Computed values

Compound	Space group	Method	Sommerfeld coefficient [mJ/(mol K²)]
VCo5Al2	R-3m	PBEsol+DMFT	129.84